DFT results

| Formula | Space group | Method | Width of the fully spin-polarized energy window below the VBM [eV] | Width of the fully spin-polarized energy window above the CBM [eV] |
|---|---|---|---|---|
| KInPaCl6 | P-31c | r²SCAN+rVV10 | 1.52 | 0.34 |
| Bi4VTe7 (bismuth vanadium telluride) | P-3m1, trigonal | r²SCAN+rVV10 | 0.35 | 0.01 |